Simulation summary

With r²SCAN+rVV10, we obtain for Ta2NiS6 [C2/m] an energy above hull of 0.0 meV/atom, a cohesive energy of 5.43 eV/atom, a states at Fermi level of 0.13 per eV per atom, an unenhanced Sommerfeld coefficient of 2.79 mJ/(mol K²), a density of 5.94 g/cm³ and a formation energy with spin-orbit coupling of -0.977 eV/atom.